Q: What does r2SCAN give for VCl3 (R-3)?
A: The cell volume V (hexagonal axes, 24 atoms) is 598.8 Å³ and the volume per atom is 24.95 Å³.

Task: estimate the r2SCAN result for AlPd8 (I4/mmm).
Answer: cell volume V 264.7 Å³ and number of atoms in the cell 18

Q: What does SevenNet-0 (machine-learned potential) give for NiFe2Pt2Si2 (Cm)?
A: The cell volume V is 179.4 Å³, the number of atoms in the cell is 14 and the volume per atom is 12.82 Å³.

Q: What does r2SCAN give for Ag3Sc3Sb4 (I-43d)?
A: The cell volume V (40 atoms) is 902.0 Å³.

Task: estimate the r2SCAN result for Mn2CaSrGe2 (P4mm).
Answer: cell volume V 136.9 Å³ and number of formula units Z 1

Task: estimate the r²SCAN+U result for CsCrCl3 (C2/c).
Answer: cell volume V (Z = 8) 1153 Å³

Q: What does r²SCAN+rVV10 give for Ti3Tl4S14 (C2/c)?
A: The cell volume V (84 atoms) is 1937 Å³.

Q: What does PET-OMAD-S+D3(BJ) (machine-learned potential) give for AuCN (P6mm) (remark: doubtful: it relaxed to a cell whose proportions differ from the given one's by over 8%)?
A: The cell volume V (Z = 1) is 44.25 Å³.

Q: What does r2SCAN give for MgRh6SiAs3 (P-6m2)?
A: The cell volume V (11 atoms) is 163.1 Å³ and the volume per atom is 14.83 Å³.

Q: What does r²SCAN+U+rVV10 give for MnCs4Cl6 (R-3c)?
A: The cell volume V (hexagonal axes) is 2278 Å³, the number of formula units Z is 6 and the volume per atom is 34.51 Å³.

Q: What does r²SCAN+D3(BJ)-ATM give for InPd2BaGe (P4/nmm)?
A: The cell volume V is 223.6 Å³ and the number of atoms in the cell is 10.

Task: estimate the r2SCAN result for ordered Rb0.5Na0.5Br (R-3m).
Answer: cell volume V (hexagonal axes, 12 atoms) 399.6 Å³

Q: What does HSE06 give for ZnNaKO2 (C2/c)?
A: The cell volume V is 302.7 Å³, the number of formula units Z is 4 and the volume per atom is 15.13 Å³.

Q: What does rVV10 give for Ba2ICl3 (Cm)?
A: The cell volume V is 834.6 Å³ and the number of formula units Z is 4.

Task: estimate the rVV10 result for Rh3CoO8 (R-3m).
Answer: cell volume V (hexagonal axes) 411.2 Å³ and number of atoms in the cell 36

Q: What does LDA give for FeB-type TiSi (Pnma)?
A: The cell volume V (Z = 4) is 113.2 Å³.

Task: estimate the PBE result for trigonal Te (P3121).
Answer: cell volume V 105.0 Å³ and number of atoms in the cell 3

Task: estimate the r²SCAN+U+rVV10 result for MgNiO2H2Cl2 (P3m1).
Answer: cell volume V (Z = 1) 98.56 Å³ and volume per atom 12.32 Å³

Q: What does PET-MAD-S 1.6 (machine-learned potential) give for Al3Pd2Hf3 (P-62m)?
A: The cell volume V is 145.2 Å³ and the number of formula units Z is 1.

Q: What does r²SCAN+rVV10 give for Rb2OsCl4F2 (I4/mmm)?
A: The cell volume V is 440.5 Å³ and the number of formula units Z is 2.

Q: What does LDA give for NbP (I41md)?
A: The cell volume V is 123.0 Å³, the number of formula units Z is 4 and the volume per atom is 15.38 Å³.

Task: estimate the PBEsol result for Ta3ZrSi3Ge (Pm).
Answer: cell volume V (8 atoms) 126.7 Å³

Q: What does PET-OMat-S+D3(BJ) (machine-learned potential) give for wurtzite InAs?
A: The cell volume V is 114.4 Å³, the number of formula units Z is 2 and the volume per atom is 28.61 Å³.

Task: estimate the r2SCAN result for Ta2Nb2SiC2 (R3m).
Answer: cell volume V (hexagonal axes, Z = 3) 294.8 Å³

Q: What does r2SCAN give for wurtzite-stannite ZnCu2GeS4 (Pmn21)?
A: The cell volume V is 296.4 Å³, the number of formula units Z is 2 and the volume per atom is 18.53 Å³.

Q: What does rMS-RPBEl give for TiWTa2 (Fm-3m)?
A: The cell volume V (Z = 4) is 271.1 Å³.

Q: What does r2SCAN give for AgPtIr2W4 (Pmm2)?
A: The cell volume V is 122.2 Å³ and the number of formula units Z is 1.

Task: estimate the PBE result for Al2GaSb2As (P3m1).
Answer: cell volume V 168.5 Å³ and number of formula units Z 1

Q: What does GFN1-xTB (tight binding) give for GaAl6NP6 (Cm)?
A: The cell volume V (28 atoms) is 563.5 Å³.

Task: estimate the r2SCAN result for ReNbO4 (I41md).
Answer: cell volume V 271.4 Å³ and number of formula units Z 4

Task: estimate the PBEsol result for AlNi2PtSc4 (R-3m).
Answer: cell volume V (hexagonal axes, Z = 3) 403.4 Å³

Task: estimate the r2SCAN result for PdCo5Ti6 (Immm).
Answer: cell volume V 331.2 Å³ and number of formula units Z 2